Calculated properties

According to DFT-PBEsol, RbCd4P3 (R-3m, rhombohedral) has a volume of the unit cell (hexagonal axes, 24 atoms) of 587.6 Å³.
At the DFT-PBEsol level, Rb2CN2 (C2/m, monoclinic) shows a unit cell volume (10 atoms) of 201.3 Å³ and a volume per atom of 20.13 Å³.